crystal & space group & case & experimental value & functional & remark & result \\
\hline
trigonal BiGeTe$_{3}$ & P-31m & - & - & HSE06 & - & calculated monolayer band gap 1.63 eV \\
tetragonal MgTi$_{2}$Ga$_{2}$ & P4/mbm & - & - & r2SCAN & - & stiffness coefficient c$_{11}$ 189 GPa; stiffness coefficient c$_{12}$ 46.0 GPa; stiffness coefficient c$_{13}$ 81.2 GPa; stiffness coefficient c$_{33}$ 149 GPa; stiffness coefficient c$_{44}$ 108 GPa; stiffness coefficient c$_{66}$ 93.3 GPa \\
AgSe2 & Pnnm & - & - & r2SCAN & - & vibrational free energy at 50 K 20 meV per atom; vibrational free energy at 100 K 13 meV per atom; vibrational free energy at 200 K -16 meV per atom; vibrational free energy at 298 K -56 meV per atom; vibrational free energy at 600 K -223 meV per atom; vibrational free energy at 1000 K -504 meV per atom \\
In0.875Al0.125Sb/In0.75Ga0.25Sb on In0.75Ga0.25Sb(001) & - & - & - & HSE06 + SOC & - & CBO (second layer relative to the first layer) -0.222 eV; VBO (first layer relative to the second layer) -0.0202 eV; calculated bandgap of the first layer 0.319 eV; calculated bandgap of the second layer 0.0768 eV \\
monoclinic BaMnFeF$_{7}$(0 1 1) surface & P2$_{1}$/c & F termination above F, half a plane of F and BaFeF & - & r2SCAN+U & - & position of filled surface states above the valence band edge 0.21 eV; unoccupied surface-state position below the conduction band edge 0.35 eV; direction-averaged surface stress (tensile positive) 0.3 N/m \\
monoclinic CaPb$_{2}$TeO$_{6}$ & P2$_{1}$/c & - & - & r2SCAN & - & V$_{zz}$ at the Te nucleus -4.06 ×10²¹ V/m²; electric field gradient asymmetry η at the tellurium nucleus 0.11 \\
tetragonal Mg$_{2}$CuAg & P4/mmm & - & - & r2SCAN & - & imaginary part of the interband dielectric function at 0.5 eV 21; imaginary part of the interband dielectric function at 0.75 eV 32; imaginary part of the interband dielectric function at 1 eV 14; imaginary part of the interband dielectric function at 1.25 eV 11; imaginary part of the interband dielectric function at 1.5 eV 13; imaginary part of the interband dielectric function at 2 eV 23 \\
orthorhombic WGe$_{2}$ & Pnma & at 300 K & - & r2SCAN & metallic, and in good metals electrons carry most of the heat; the lattice part leaves out scattering by electrons, so may be too high & Wiedemann–Franz electronic thermal conductivity at 300 K 20 W/m-K; lattice thermal conductivity along the a axis 14 W/m-K; b-axis lattice thermal conductivity 20 W/m-K; lattice thermal conductivity along the c axis 17 W/m-K \\
tetragonal Rh$_{2}$MoIn & P4/mmm & - & - & r2SCAN & - & electronic density of states at the Fermi level N(E$_{F}$) 0.52 per eV per atom \\
orthorhombic Ta$_{3}$NiB$_{7}$ & Cmcm & - & - & r2SCAN & - & Bader volume averaged over Ta sites 11.7 Å³; Bader volume averaged over Ni sites 8.7 Å³; Bader volume averaged over B sites 7.9 Å³ \\
Cd2Sn2Sb3P & C2 & - & - & r2SCAN + SOC & The undoped crystal's own electrons and holes change the coefficient by 10 μV/K or more up to 10¹⁸ per cm³ at 300 K, up to 10¹⁹ at 600 K and up to 10²⁰ at 900 K, and the second set's often at heavier doping and lower temperature too. Those values, of which some even have their sign reversed, hang on the gap, and on giving electrons and holes the same relaxation time. r2SCAN usually makes a gap too narrow. HSE06 gives these bands a gap of 0.26 eV & electrical conductivity per relaxation time σ/τ of the undoped material at 300 K 0.24 ×10¹⁸ per Ω m s; electrical conductivity per relaxation time σ/τ of the undoped material at 600 K 0.84 ×10¹⁸ per Ω m s; electrical conductivity per relaxation time σ/τ of the undoped material at 900 K 1.7 ×10¹⁸ per Ω m s \\
tetragonal LaNiO$_{3}$ & I4/mcm & - & - & r2SCAN+U & - & J$_{s}$ 0.21 T; spin polarization at E$_{F}$ 100 % \\
trigonal In$_{3}$BN$_{3}$P & P3m1 & - & - & HSE06 & - & average volume per atom 14.7 Å3/atom \\
tetragonal Sr$_{2}$Pd$_{3}$GeSb$_{4}$ & P-4m2 & - & - & r2SCAN & - & ⟨q$_{Bader}$⟩(Sr) 1.45 e; ⟨q$_{Bader}$⟩(Pd) -0.70 e; ⟨q$_{Bader}$⟩(Ge) -0.20 e; ⟨q$_{Bader}$⟩(Sb) -0.15 e \\
CaTaO2N & Pmc21 & (100) surface, ending in CaO over N, from the bulk band edges & - & r2SCAN & - & surface ionization potential (IP) 3.03 eV \\
monoclinic BaCu$_{3}$Sb$_{2}$ & C2/m & - & - & r2SCAN & elastically unstable & stiffness coefficient c$_{46}$ 18.5 GPa \\
cubic Mg$_{2}$Cu & Fm-3m & - & - & AM05 & doubtful: it includes the strain energy of another functional's geometry & ΔE relative to P-3m1 8.09 meV per atom \\
monoclinic InNbO$_{4}$ & - & - & - & HSE06 & - & calculated E$_{g}$ (direct) 4.95 eV \\
Fe6CoSi & R3m & - & - & r2SCAN+rVV10 & - & calculated E$_{gap}$ 0.00 eV \\
SrP2O6 & P21/c & - & - & r2SCAN & - & mean force-constant self-term for Sr 98 N/m; mean force-constant self-term for P 1042 N/m; mean force-constant self-term for O 384 N/m \\
HfTe & P4/nmm & +2.4% biaxial strain in the (001) plane & - & r2SCAN+D3(BJ) & - & lattice strain perpendicular to the (001) planes -2.697 % \\
hexagonal SnS & P6$_{3}$mc & - & SnS (Pnma): band gap = 1.1 eV; SnS (orthorhombic, Pnma): smallest direct gap = 1.3 eV (approximate) & HSE06 & - & calculated E$_{g}$ (direct) 1.33 eV; calculated E$_{g}$^SOC 0.23 eV; calculated min. direct gap (incl. SOC) 1.29 eV \\
InGaSb$_{2}$(100) [zincblende (110)]/P(010) interface & - & - & - & r2SCAN+rVV10 & - & work of separation (WoS) 0.306 J/m^2; shortest film–substrate distance 3.10 Å; interface dipole Δ -0.0650 eV \\
Hf$_{2}$Ge(112)/PtS$_{2}$(0001) interface & - & - & - & r2SCAN+rVV10 & - & shortest film–substrate distance 2.39 Å; interface dipole Δ -2.31 eV \\